DFT results

* lishizhenite (ZnFe2(SO4)4·14H2O): r2SCAN+U+rVV10 field gradient Vzz (Zn) -1.11 ×10²¹ V/m², field gradient's asymmetry (Zn) 0.42, quadrupole coupling size (Zn) 3.27 MHz, highest NQR line (Zn) 0.950 MHz, field gradient Vzz (Fe) 1.16 ×10²¹ V/m², field gradient's asymmetry (Fe) 0.61
* Sn4CuY2 (Amm2, orthorhombic): r²SCAN field gradient Vzz (Cu) 0.12 ×10²¹ V/m², field gradient's asymmetry (Cu) 0.25, quadrupole coupling size (Cu) 0.656 MHz, highest NQR line (Cu) 0.332 MHz
* Au6HfY2 (C2/m, monoclinic): r²SCAN field gradient Vzz (Y) 2.32 ×10²¹ V/m², field gradient's asymmetry (Y) 0.56
* PtCuZn (P3m1): r²SCAN field gradient Vzz (Cu) 1.11 ×10²¹ V/m², field gradient's asymmetry (Cu) 0.00, quadrupole coupling size (Cu) 5.90 MHz, highest NQR line (Cu) 2.95 MHz, field gradient Vzz (Zn) 5.57 ×10²¹ V/m², field gradient's asymmetry (Zn) 0.00
* MgLaRbTe3 (Cmcm, orthorhombic): r2SCAN+rVV10 field gradient Vzz (Rb) -0.47 ×10²¹ V/m², field gradient's asymmetry (Rb) 0.80, quadrupole coupling size (Rb) 1.52 MHz, highest NQR line (Rb) 0.837 MHz, field gradient Vzz (La) 5.70 ×10²¹ V/m², field gradient's asymmetry (La) 0.24
* Rb2BaSnTe4 (I-42m): r2SCAN+rVV10 field gradient Vzz (Rb) -4.25 ×10²¹ V/m², field gradient's asymmetry (Rb) 0.13, quadrupole coupling size (Rb) 13.7 MHz, highest NQR line (Rb) 6.88 MHz, field gradient Vzz (Ba) -9.70 ×10²¹ V/m², field gradient's asymmetry (Ba) 0.00
* PtRhMn6 (P4/mmm, tetragonal): r²SCAN field gradient Vzz (Rh) -4.16 ×10²¹ V/m², field gradient's asymmetry (Rh) 0.12
* Ta2InSe4 (Imm2, orthorhombic): r2SCAN+rVV10 field gradient Vzz (In) -1.83 ×10²¹ V/m², field gradient's asymmetry (In) 0.86, quadrupole coupling size (In) 34.1 MHz, highest NQR line (In) 5.33 MHz, field gradient Vzz (Ta) -10.3 ×10²¹ V/m², field gradient's asymmetry (Ta) 0.02
* InKI2 (P4/mmm, tetragonal): r2SCAN+rVV10 field gradient Vzz (K) 0.036 ×10²¹ V/m², field gradient's asymmetry (K) 0.00, quadrupole coupling size (K) 0.053 MHz, highest NQR line (K) 0.026 MHz, field gradient Vzz (In) -0.143 ×10²¹ V/m², field gradient's asymmetry (In) 0.00
* Bi2MgEuRb2 (P-4m2, tetragonal): r2SCAN+rVV10 field gradient Vzz (Rb) -1.12 ×10²¹ V/m², field gradient's asymmetry (Rb) 0.32, quadrupole coupling size (Rb) 3.61 MHz, highest NQR line (Rb) 1.83 MHz, field gradient Vzz (Eu) 2.21 ×10²¹ V/m², field gradient's asymmetry (Eu) 0.00
* SnPd6Ca2 (C2/m, monoclinic): r²SCAN field gradient Vzz (Ca) 1.06 ×10²¹ V/m², field gradient's asymmetry (Ca) 0.11, quadrupole coupling size (Ca) 1.05 MHz, highest NQR line (Ca) 0.225 MHz, field gradient Vzz (Sn) -15.3 ×10²¹ V/m², field gradient's asymmetry (Sn) 0.13
* La4RuIr (Cmmm): r²SCAN field gradient Vzz (Ru) -3.27 ×10²¹ V/m², field gradient's asymmetry (Ru) 0.81, quadrupole coupling size (Ru) 36.3 MHz, highest NQR line (Ru) 9.92 MHz
* NaCmPo2 (R-3m, rhombohedral): r2SCAN+rVV10 field gradient Vzz (Na) -0.039 ×10²¹ V/m², field gradient's asymmetry (Na) 0.00, quadrupole coupling size (Na) 0.098 MHz, highest NQR line (Na) 0.049 MHz, field gradient Vzz (Po) 0.29 ×10²¹ V/m², field gradient's asymmetry (Po) 0.51
* titanium diphosphide (TiP2) (P4/nmm, tetragonal): r²SCAN field gradient Vzz (Ti) -1.60 ×10²¹ V/m², field gradient's asymmetry (Ti) 0.00, quadrupole coupling size (Ti) 9.56 MHz, highest NQR line (Ti) 2.05 MHz
* FeZr2 (C2/m, monoclinic): r²SCAN field gradient Vzz (Fe) -3.85 ×10²¹ V/m², field gradient's asymmetry (Fe) 0.70
* UNa3Ge2Se6 (C2/m, monoclinic): r2SCAN+rVV10 field gradient Vzz (Ge) -1.03 ×10²¹ V/m², field gradient's asymmetry (Ge) 0.03, quadrupole coupling size (Ge) 4.88 MHz, highest NQR line (Ge) 0.813 MHz